Calculated properties

According to DFT-r2SCAN, brannerite-type MgV2O6 (space group C2/m) has a calculated band-gap deformation potential dE_g/d ln V of 1.83 eV, a calculated direct-gap volume deformation potential aV of 2.14 eV and a bulk modulus −V(∂P/∂V) of 33.1 GPa.